Crystal  Symmetry  Functional  Result
cubic Rb2LiAlF6  Fm-3m  r2SCAN  unit cell volume 526.4 Å³; number of formula units Z 4
orthorhombic Li2HgSiS2Se2  Fmm2  B1WC  unit cell volume (Z = 4) 694.0 Å³; volume per atom 21.69 Å³
ScZr2Ga  P4/mmm  r2SCAN  volume of the unit cell (4 atoms) 81.84 Å³
FePtMn6  Cmcm  PET-OMat-S (machine-learned potential)  volume of the unit cell 389.5 Å³; number of formula units Z 4; volume per atom 12.17 Å³
rhombohedral Mg2Ru4IrSi3  R3m  r2SCAN  cell volume V (hexagonal axes) 390.6 Å³; number of formula units Z 3
BaZnP  P63/mmc  PBE  cell volume (6 atoms) 148.9 Å³
tetragonal CsAgF3  I4/mcm  r2SCAN  cell volume V (Z = 4) 357.4 Å³; volume per atom 17.87 Å³
triclinic MgSi(OH)6  P1  r2SCAN+rVV10  volume of the conventional unit cell (Z = 1) 94.78 Å³; volume per atom 6.770 Å³
MnCo2Al  Fm-3m  PBEsol  volume of the conventional unit cell (16 atoms) 177.9 Å³; volume per atom 11.12 Å³
monoclinic Cu4SiGeTe6  Cm  PET-OMat-S (machine-learned potential)  unit cell volume 649.6 Å³; number of atoms in the cell 24
hexagonal Pd2Ni3In3  P-62m  PBEsol  conventional cell volume (8 atoms) 126.0 Å³; volume per atom 15.75 Å³
monoclinic Y3Sc2InN6  Cm  r2SCAN  volume of the conventional unit cell 319.1 Å³; number of formula units Z 2
cubic Y3ScNi4Sb4  P-43m  PBEsol  cell volume V 240.4 Å³; number of atoms in the cell 12; volume per atom 20.03 Å³
hexagonal Ca3Zn  P-6m2  BEEF-vdW  volume of the conventional unit cell (Z = 1) 146.5 Å³
monoclinic As2TeS2  P21  r2SCAN+rVV10  conventional cell volume 265.0 Å³; number of formula units Z 2
orthorhombic GeSi3C4  Pmn21  r2SCAN+rVV10  volume of the conventional unit cell 170.9 Å³; number of formula units Z 2
GdF3  Pnma  SevenNet-l3i5 (machine-learned potential)  cell volume V (Z = 4) 208.9 Å³
monoclinic Cu2SnO3  Cc  PBE  cell volume (Z = 4) 353.3 Å³
CsCl-type LiHg  -  PBE  unit cell volume 37.26 Å³; number of formula units Z 1
Pb3ZrTi2O9  Pmm2  PET-OMat-S+D3(BJ) (machine-learned potential)  unit cell volume 203.1 Å³; number of atoms in the cell 15; volume per atom 13.54 Å³
tetragonal Cu3AgCl4  I-42m  r2SCAN+D4  cell volume V 328.9 Å³; number of atoms in the cell 16
monoclinic Pt2SiS6  C2/m  r2SCAN+rVV10  unit-cell volume (18 atoms) 346.9 Å³
orthorhombic Mg2GaSbN4  Pmn21  r2SCAN  volume of the unit cell (16 atoms) 205.3 Å³
VTaSi2  R-3m  MACE-MPA-0 (machine-learned potential)  unit-cell volume (hexagonal axes, Z = 3) 180.9 Å³
tetragonal Li4F3  P4/mmm  r2SCAN  unit cell volume (7 atoms) 68.95 Å³
tetragonal GaIn4P2As3  I-4m2  B3LYP  cell volume V 547.3 Å³; number of atoms in the cell 20
rhombohedral Tl4C2TeSe  R3m  r2SCAN+D3(BJ)  unit-cell volume (hexagonal axes) 1232 Å³; number of formula units Z 6
monoclinic TiPdSi2  P21/m  r2SCAN  unit cell volume (8 atoms) 119.8 Å³
Ru2GaGe  Fm-3m  PET-OMat-S (machine-learned potential)  conventional cell volume 222.2 Å³; number of atoms in the cell 16
tetragonal Ti3In  I4/mmm  r2SCAN+D3(BJ)-ATM  conventional cell volume (8 atoms) 142.2 Å³
orthorhombic Sc8CoAl2  Immm  r2SCAN  unit cell volume 464.0 Å³; number of formula units Z 2
tetragonal TiAu6Zn  P4/mmm  LDA  unit-cell volume (Z = 1) 129.7 Å³